DFT results

compound; space group; functional; conventional cell volume [Å³]; number of atoms in the cell; volume per atom [Å³]
K₅HF₄; C2/m; r2SCAN meta-GGA; 387.0; 20; 19.35